DFT results

Rb₄Hf₄SnO₁₂ (#164)
functional: DFT-r2SCAN
unit-cell volume (21 atoms): 303.7 Å³
volume per atom: 14.46 Å³

ScGaO₃ (#221)
functional: MACE-MPA-0 (machine-learned potential)
unit-cell volume: 69.73 Å³
number of formula units Z: 1